Np3Ir2Ga9 (Imm2) | r2SCAN | cell volume V (28 atoms) 526.4 Å³ | volume per atom 18.80 Å³
Al3PAs2 (Imm2) | GFN1-xTB (tight binding) | cell volume V (Z = 2) 258.0 Å³
In2AlGaN4 (Pm) | revPBE | cell volume V (8 atoms) 109.9 Å³
Ti2SiC (P63/mmc) | PBEsol | cell volume V (Z = 2) 100.7 Å³
La3Pd4Si4 (Immm) | r2SCAN | cell volume V 451.4 Å³ | number of atoms in the cell 22
MnCoPb (F-43m) | MACE-MPA-0 (machine-learned potential) | cell volume V (Z = 4) 241.9 Å³
tetragonal SnO | LDA | cell volume V 66.69 Å³ | number of atoms in the cell 4 | volume per atom 16.67 Å³
Tl2Au2ThTe4 (C2/m) | r2SCAN+rVV10 | cell volume V 555.7 Å³ | number of formula units Z 2 | volume per atom 30.87 Å³
Sn3STe2 (Cm) | optB88-vdW | cell volume V 387.7 Å³ | number of atoms in the cell 12 | volume per atom 32.31 Å³
InGaNAs (P3m1) | WC | cell volume V (Z = 1) 77.19 Å³ | volume per atom 19.30 Å³
YHg (Pm-3m) | LDA | cell volume V (Z = 1) 47.74 Å³
FeF4 (Cmmm) | rVV10 (remark: not the ground state; doubtful: two programs disagree under rVV10) | cell volume V (Z = 2) 126.4 Å³